According to DFT-r2SCAN, Rh2AlPb [P63/mmc] has a cell volume V of 137.9 Å³ and a number of atoms in the cell of 8.